First-principles data

* Sc2CuAg [Fm-3m]: r2SCAN perceptual lightness L* 65, color coordinate a* 12, colour coordinate b* 2, C* (CIELAB color) 13
* SrSnTa2O7 [I-4m2]: r2SCAN avg. Bader charge (Sr) 1.64 e, avg. Bader charge (Sn) 1.50 e, avg. Bader charge (Ta) 3.03 e, avg. Bader charge (O) -1.32 e
* tantalum titanium nitride TaTiN [P4/nmm]: PBEsol C$_{33}$ 213.2 GPa, C$_{44}$ 121.8 GPa, VRH Poisson's ratio 0.330, polycrystalline longitudinal elastic wave velocity v$_{l}$ 5.423 km/s, aggregate shear-wave velocity V$_{S}$ 2.731 km/s, Debye temperature from elastic constants 394.6 K
* YFe$_{4}$Al$_{8}$ intermetallic [I4/mmm]: r2SCAN ρλ product along the least favorable axis 26.0 ×10⁻¹⁶ Ω m², current spin polarisation P 17 %
* GaAl$_{4}$As$_{4}$P [I-4m2]: GW (G₀W₀@HSE06) calculated minimum vertical band gap 2.076 eV
* Sc5Ir6Zn [Immm]: r2SCAN width of the hyperbolic frequency range 0.00 eV, average interband ε₂ between 800 and 2500 nm 43
* barium nickel copper germanide BaNiCuGe [R3m]: r2SCAN minimum nickel–copper bond distance d$_{min}$ 2.41 Å, minimum nickel–germanium bond distance d$_{min}$ 2.45 Å, minimum barium–copper bond distance d$_{min}$ 3.26 Å
* tungsten zinc arsenide WZn$_{3}$As$_{4}$ [P3m1]: r²SCAN+rVV10 ρ$_{calc}$ 7.18 g/cm^3, energy relative to competing phases 275 meV per atom, cohesive energy 3.11 eV per atom, DOS at E$_{F}$ 0.28 per eV per atom